First-principles data

matlockite-type PbFBr
functional: WC
remark: doubtful: it relaxed to a cell whose proportions differ from the given one's by over 8%
volume of the conventional unit cell: 129.2 Å³
number of atoms in the cell: 6
volume per atom: 21.54 Å³

TlMn₂AsTe (space group P3m1)
functional: r2SCAN+rVV10
volume of the conventional unit cell: 132.6 Å³
number of formula units Z: 1

Th₃N₄ (space group R3̄m)
functional: HSE
volume of the conventional unit cell (hexagonal axes, Z = 3): 352.6 Å³

Be₄KAsSe₃ (space group Amm2)
functional: r2SCAN+rVV10
volume of the conventional unit cell: 384.5 Å³
number of formula units Z: 2
volume per atom: 21.36 Å³

NiRhAl2 (space group R3m)
functional: r²SCAN
volume of the conventional unit cell (hexagonal axes): 162.5 Å³
number of atoms in the cell: 12
volume per atom: 13.54 Å³

Ir₄Ru₃ (space group I4/mmm)
functional: MACE-MPA-0 (machine-learned potential)
volume of the conventional unit cell (Z = 2): 199.1 Å³

Ag₅Ni₂RuTi₂ (space group P4/mmm)
functional: PET-OMat-S (machine-learned potential)
volume of the conventional unit cell (Z = 1): 156.5 Å³

211 MAX phase AlTi₂C
functional: rVV10
volume of the conventional unit cell (8 atoms): 112.4 Å³